DFT results

* Na/GaSb(110): r²SCAN interface energy -1.07 J/m²
* PbSnS2 in Cm: HSE calculated least direct gap 1.36 eV
* ZrTaAs in Pnma: r²SCAN unscreened plasma energy of free electrons 3.13 eV, least unscreened plasma energy over polarisations 2.82 eV, lowest plasmon 19.92 eV, sunlight absorbed by an opaque piece 44 %, daylight through a 10 nm film 20 %, width of hyperbolic range 0.00 eV
* Y4HfCo5 in P4/mmm: r²SCAN volume 18.6 Å³ per atom